Computed values

Crystal, Symmetry, Functional, Remark, Result
cubic La2O3, Ia-3, r²SCAN+D3, -, unit cell volume (Z = 16) 1461 Å³
CoMnSb2, P-3m1, r²SCAN+rVV10, -, unit cell volume (Z = 1) 74.84 Å³
Zr15GeO32, I-42m, r²SCAN, -, unit cell volume (Z = 2) 1076 Å³; volume per atom 11.21 Å³
TiNbGe2, Cmmm, GGA-PBE, -, unit cell volume (8 atoms) 133.0 Å³
NiRu5, P-6m2, r²SCAN, -, unit cell volume (6 atoms) 78.56 Å³; volume per atom 13.09 Å³
CoLaSr, Cmcm, r²SCAN, -, unit cell volume (Z = 4) 404.5 Å³
MnCo4Ga5, P4/mmm, r²SCAN, -, unit cell volume 120.7 Å³; number of formula units Z 1
Ti4Co4SnSb3H, Cm, r²SCAN, -, unit cell volume (Z = 2) 407.7 Å³
BiIn2As, P-4m2, r²SCAN+rVV10, -, unit cell volume 130.9 Å³; number of atoms in the cell 4
ZnAu2Nb, Fm-3m, r²SCAN, -, unit cell volume 269.6 Å³; number of atoms in the cell 16
La8P8Se7S, Pm, PET-OMAD-S+D3(BJ) (machine-learned potential), -, unit cell volume (24 atoms) 554.8 Å³; volume per atom 23.12 Å³
VCuAgSO3, P1, MACE-MPA-0 (machine-learned potential), -, unit cell volume 122.4 Å³; number of atoms in the cell 7
Pt2RhSc, P4/mmm, optB88-vdW, -, unit cell volume (4 atoms) 63.02 Å³
SbB7N8, P-6m2, r²SCAN+D3(BJ), -, unit cell volume (16 atoms) 168.5 Å³
Sn2Pt3Mg2, R3m, r²SCAN, -, unit cell volume (hexagonal axes) 387.9 Å³; number of atoms in the cell 21
ordered Fe2Sb0.5As0.5, P4mm, GGA-PBEsol, -, unit cell volume 81.59 Å³; number of atoms in the cell 6; volume per atom 13.60 Å³
87R-silicon carbide, -, r²SCANh, -, unit cell volume (hexagonal axes) 1788 Å³; number of atoms in the cell 174
TlAuI6, C2/m, LDA, doubtful: it relaxed to a cell whose proportions differ from the given one's by over 8%, unit cell volume 565.3 Å³; number of formula units Z 2; volume per atom 35.33 Å³
GaAlP2, Pmn21, GFN1-xTB (tight binding), -, unit cell volume 175.6 Å³; number of formula units Z 2
zinc-blende Sn0.5Ge0.5, -, r²SCAN, -, unit cell volume (8 atoms) 229.2 Å³
AgCu, P4/nmm, GGA-PBEsol, -, unit cell volume (4 atoms) 56.08 Å³; volume per atom 14.02 Å³
AuNbTiMn, Cmm2, HSE06, -, unit cell volume 135.3 Å³; number of atoms in the cell 8
Rh5Te8, P-3m1, r²SCAN, -, unit cell volume 306.7 Å³; number of formula units Z 1
zinc telluride, -, r²SCAN+D3(BJ)-ATM, -, unit cell volume 225.3 Å³; number of formula units Z 4